First-principles data

DFT-r2SCAN gives Ca2CdTeO6 [P21/c] an electron effective mass m* of 0.44 mₑ. DFT-r2SCAN gives RuSrO3 [#11] an electron effective mass m* of 8.60 mₑ. r2SCAN+rVV10 gives TaOBr2Cl [#12] an electron effective mass m* of 3.20 mₑ. r2SCAN+U gives Li3Sr2MoO6 [C2/m] an electron effective mass m* of 28.00 mₑ. DFT-r2SCAN gives Ba2NF [#164] an electron effective mass m* of 0.68 mₑ. r2SCAN+U predicts that NiMgFrF6 [#74] has an electron effective mass m* of 4.70 mₑ. r2SCAN+U gives Sr3ZnCoO6 [P-1] an electron effective mass m* of 15.00 mₑ. DFT-PBEsol gives Sr2AsCl [#166] an electron effective mass m* of 0.43 mₑ. r2SCAN+D3(BJ) predicts that C2BrNO [#2] has an electron effective mass m* of 3.29 mₑ. DFT-r2SCAN gives PuScCdO6 [#163] an electron effective mass m* of 2.70 mₑ. r2SCAN+rVV10 gives In3MgNa3Cl8 [#166] an electron effective mass m* of 0.64 mₑ. DFT-r2SCAN gives Zr2Na5F13 [#12] an electron effective mass m* of 5.50 mₑ.